Calculated properties

K2PbBe2F8 in R-3m, hole transport
functional: HSE06 + SOC
absolute Seebeck coefficient S(T = 300 K) at doping level N = 1e+18 cm⁻³: 783 μV/K
absolute Seebeck coefficient S(T = 300 K) at doping level N = 1e+19 cm⁻³: 584 μV/K
absolute Seebeck coefficient S(T = 300 K) at doping level N = 1e+20 cm⁻³: 386 μV/K
absolute Seebeck coefficient S(T = 300 K) at doping level N = 1e+21 cm⁻³: 184 μV/K

AgSc(SeO4)2 in C2/m, electrons as charge carriers
functional: r²SCAN + SOC
absolute Seebeck coefficient S(T = 300 K) at doping level N = 1e+18 cm⁻³: -439 μV/K
absolute Seebeck coefficient S(T = 300 K) at doping level N = 1e+19 cm⁻³: -251 μV/K
absolute Seebeck coefficient S(T = 300 K) at doping level N = 1e+20 cm⁻³: -123 μV/K
absolute Seebeck coefficient S(T = 300 K) at doping level N = 1e+21 cm⁻³: -47 μV/K

GdFeO3-type BiRhO3, electrons as charge carriers
functional: HSE06 + SOC
absolute Seebeck coefficient S(T = 300 K) at doping level N = 1e+18 cm⁻³: -601 μV/K
absolute Seebeck coefficient S(T = 300 K) at doping level N = 1e+19 cm⁻³: -404 μV/K
absolute Seebeck coefficient S(T = 300 K) at doping level N = 1e+20 cm⁻³: -212 μV/K
absolute Seebeck coefficient S(T = 300 K) at doping level N = 1e+21 cm⁻³: -73 μV/K

Mg(NO3)2·2H2O in P21/c, hole transport
functional: r²SCAN + SOC
remark: The holes are so heavy that they may hop rather than move in bands, which the calculation assumes
absolute Seebeck coefficient S(T = 300 K) at doping level N = 1e+18 cm⁻³: 800 μV/K
absolute Seebeck coefficient S(T = 300 K) at doping level N = 1e+19 cm⁻³: 602 μV/K
absolute Seebeck coefficient S(T = 300 K) at doping level N = 1e+20 cm⁻³: 404 μV/K
absolute Seebeck coefficient S(T = 300 K) at doping level N = 1e+21 cm⁻³: 212 μV/K

LaScS3 in Pnma, electrons as charge carriers
functional: r²SCAN + SOC
absolute Seebeck coefficient S(T = 300 K) at doping level N = 1e+18 cm⁻³: -564 μV/K
absolute Seebeck coefficient S(T = 300 K) at doping level N = 1e+19 cm⁻³: -371 μV/K
absolute Seebeck coefficient S(T = 300 K) at doping level N = 1e+20 cm⁻³: -210 μV/K
absolute Seebeck coefficient S(T = 300 K) at doping level N = 1e+21 cm⁻³: -93 μV/K

YBO2Se in Cmc21, hole transport
functional: r²SCAN + SOC
absolute Seebeck coefficient S(T = 300 K) at doping level N = 1e+18 cm⁻³: 530 μV/K
absolute Seebeck coefficient S(T = 300 K) at doping level N = 1e+19 cm⁻³: 332 μV/K
absolute Seebeck coefficient S(T = 300 K) at doping level N = 1e+20 cm⁻³: 138 μV/K
absolute Seebeck coefficient S(T = 300 K) at doping level N = 1e+21 cm⁻³: 13 μV/K

Bi3O3S in R-3, hole transport
functional: HSE06 + SOC
absolute Seebeck coefficient S(T = 300 K) at doping level N = 1e+18 cm⁻³: 0 μV/K
absolute Seebeck coefficient S(T = 300 K) at doping level N = 1e+19 cm⁻³: 0 μV/K
absolute Seebeck coefficient S(T = 300 K) at doping level N = 1e+20 cm⁻³: 4 μV/K
absolute Seebeck coefficient S(T = 300 K) at doping level N = 1e+21 cm⁻³: 20 μV/K

Pb2Te3 in C2/c, electrons as charge carriers
functional: r²SCAN + SOC
remark: The undoped crystal's own electrons and holes change the coefficient by 10 μV/K or more up to 10¹⁹ per cm³ at 600 K and up to 10²⁰ at 900 K, and the second set's often at heavier doping and lower temperature too. Those values, of which some even have their sign reversed, hang on the gap, and on giving electrons and holes the same relaxation time. r2SCAN usually makes a gap too narrow. HSE06 gives these bands a gap of 0.42 eV
absolute Seebeck coefficient S(T = 300 K) at doping level N = 1e+18 cm⁻³: -445 μV/K
absolute Seebeck coefficient S(T = 300 K) at doping level N = 1e+19 cm⁻³: -259 μV/K
absolute Seebeck coefficient S(T = 300 K) at doping level N = 1e+20 cm⁻³: -102 μV/K
absolute Seebeck coefficient S(T = 300 K) at doping level N = 1e+21 cm⁻³: -32 μV/K

YAG (Y3Al5O12) in Ia-3d, electrons as charge carriers
functional: HSE06
absolute Seebeck coefficient S(T = 300 K) at doping level N = 1e+18 cm⁻³: -496 μV/K
absolute Seebeck coefficient S(T = 300 K) at doping level N = 1e+19 cm⁻³: -300 μV/K
absolute Seebeck coefficient S(T = 300 K) at doping level N = 1e+20 cm⁻³: -127 μV/K
absolute Seebeck coefficient S(T = 300 K) at doping level N = 1e+21 cm⁻³: -28 μV/K

GeS in P4/nmm, hole transport
functional: HSE06 + SOC
absolute Seebeck coefficient S(T = 300 K) at doping level N = 1e+18 cm⁻³: 410 μV/K
absolute Seebeck coefficient S(T = 300 K) at doping level N = 1e+19 cm⁻³: 222 μV/K
absolute Seebeck coefficient S(T = 300 K) at doping level N = 1e+20 cm⁻³: 92 μV/K
absolute Seebeck coefficient S(T = 300 K) at doping level N = 1e+21 cm⁻³: 44 μV/K

YGaTe3 in Ama2, hole transport
functional: HSE06 + SOC
absolute Seebeck coefficient S(T = 300 K) at doping level N = 1e+18 cm⁻³: 392 μV/K
absolute Seebeck coefficient S(T = 300 K) at doping level N = 1e+19 cm⁻³: 207 μV/K
absolute Seebeck coefficient S(T = 300 K) at doping level N = 1e+20 cm⁻³: 69 μV/K
absolute Seebeck coefficient S(T = 300 K) at doping level N = 1e+21 cm⁻³: 23 μV/K

α-Mg2C3, hole transport
functional: r²SCAN + SOC
absolute Seebeck coefficient S(T = 300 K) at doping level N = 1e+18 cm⁻³: 614 μV/K
absolute Seebeck coefficient S(T = 300 K) at doping level N = 1e+19 cm⁻³: 416 μV/K
absolute Seebeck coefficient S(T = 300 K) at doping level N = 1e+20 cm⁻³: 222 μV/K
absolute Seebeck coefficient S(T = 300 K) at doping level N = 1e+21 cm⁻³: 70 μV/K